DFT results

When TaS3 (orthorhombic, C2221) is measured, the band gap is 0.14 eV (Peierls (CDW) gap, low-temperature state below 215 K, resistivity vs temperature). TaS3 (space group P21/m) was studied in HSE06 hybrid DFT, where its computed E_g (with SOC) equals 0.00 eV.